DFT results

Calculations on I41/amd TiO2(112) on I-42d ZnGeAs2(100) with r2SCAN+rVV10 with HSE06 band edges yield a valence band offset of the film with respect to the substrate of -3.32 eV and a conduction band offset of the film with respect to the substrate of -0.75 eV.
Calculations on ordered MnSe0.2Te0.8 (I-4m2) (no spin) with mBEEF yield an average DOS within approximately ±0.4 eV of the Fermi level of 0.983 states/eV per atom.